DFT results

MnCoNi$_{2}$ [No. 123] by r2SCAN -> density 8.41 g/cm^3, E$_{compound}$ − E$_{competing}$ phases 51 meV per atom, E$_{coh}$ 4.44 eV/atom, electronic density of states at the Fermi level N(E$_{F}$) 0.50 per eV per atom
Sc$_{6}$Mg$_{2}$N [No. 225] by r2SCAN -> density 2.90 g/cm^3, E$_{compound}$ − E$_{competing}$ phases 33 meV per atom, E$_{coh}$ 4.07 eV/atom, electronic density of states at the Fermi level N(E$_{F}$) 0.67 per eV per atom
amorphous gallium-germanium-selenium (5 at.% Ga, 10 at.% Ge and 85 at.% Se) by r2SCAN+rVV10 (remark: a learned potential made the glass) -> density 4.23 g/cm^3
amorphous Si$_{35.9}$Mg$_{4.9}$O$_{24.3}$N$_{34.9}$ by r2SCAN+rVV10 (remark: a learned potential made the glass) -> density 2.887 g/cm^3, E 180.460 GPa, mean cationic coordination number ⟨CN⟩ 4.096, average bond distance 1.760 Å, energy of formation ΔE$_{f}$ -1.779 eV/atom